Cs3KCa2F9 in P-3m1 by r2SCAN meta-GGA => cell volume V (15 atoms) 303.4 Å³